GaAlSe₃ in Cc
functional: r2SCAN
first-shell ⟨d⟩ at the Se site: 2.419 angstrom